Mg6Zn3Cd (Cm)
functional: HSEsol
density of states within about 0.4 eV of the Fermi energy: 0.274 states/eV per atom

orthorhombic Ba3Si5 (Cmcm, No. 63)
functional: r2SCAN
reflectivity at 450 nm: 36 %
reflectivity at 550 nm: 36 %
reflectivity at 633 nm: 33 %
reflectivity at 650 nm: 33 %

Mg3HfIr4 (P4/mmm)
functional: r2SCAN
average imaginary part of the interband relative permittivity (800–2500 nm): 17

Y3Ru2Ga4 (C2/m)
functional: r2SCAN
stiffness coefficient c46: 29.9 GPa